Simulation summary

| crystal | symmetry | theory | result |
|---|---|---|---|
| monoclinic KFe(SO<sub>4</sub>)F | - | r²SCAN+U | energy above hull 0.0 meV/atom; density 3.15 g/cm³ |
| monoclinic RbCuRuF<sub>6</sub> | C2/c, No. 15 | r2SCAN | energy above hull 41 meV/atom; cohesive energy 3.95 eV/atom; density 4.32 g/cm³ |
| tetragonal SrCuF<sub>4</sub> | I4<sub>1</sub>/a, No. 88 | r²SCAN+U | energy above hull 69 meV/atom; density 4.37 g/cm³ |
| triclinic FeV<sub>2</sub>S<sub>4</sub> | P1, No. 1 | r2SCAN | energy above hull 22 meV/atom; cohesive energy 4.72 eV/atom; density 4.09 g/cm³ |
| monoclinic C<sub>6</sub>H<sub>8</sub>N<sub>4</sub>S | C2/c, No. 15 | r²SCAN+rVV10 | energy above hull 194 meV/atom; cohesive energy 4.62 eV/atom; density 1.57 g/cm³ |
| Rb4Te2S5 | Cm | r²SCAN+rVV10 | energy above hull 62 meV/atom; cohesive energy 3.03 eV/atom; density 3.37 g/cm³; formation energy with spin-orbit coupling -0.868 eV/atom |
| rhombohedral CsK<sub>2</sub>TlBr<sub>6</sub> | R3, No. 146 | r²SCAN+rVV10 | energy above hull 67 meV/atom; cohesive energy 2.79 eV/atom; density 3.76 g/cm³; formation energy with spin-orbit coupling -1.399 eV/atom |
| orthorhombic Sr<sub>2</sub>CaWN<sub>4</sub> | Pmn2<sub>1</sub>, No. 31 | r2SCAN | energy above hull 55 meV/atom; cohesive energy 5.26 eV/atom; density 5.10 g/cm³; formation energy with spin-orbit coupling -1.157 eV/atom |